Within GAM, TaNb2W2Ru [Cmmm] is found to have a unit cell volume (12 atoms) of 199.0 Å³ and a volume per atom of 16.59 Å³. Within EAM (force field), Ru [Fm-3m] is found to have a conventional cell volume (4 atoms) of 57.25 Å³. rhombohedral BaTiO3 [R3m] was studied in SevenNet-l3i5 (machine-learned potential), where its cell volume V (hexagonal axes) equals 203.3 Å³ and its number of atoms in the cell equals 15. Within r2SCAN+rVV10, Cd1 Hg1 S3 Se1 Zn2 [Cm, monoclinic] is found to have a unit cell volume of 367.4 Å³ and a number of formula units Z of 2.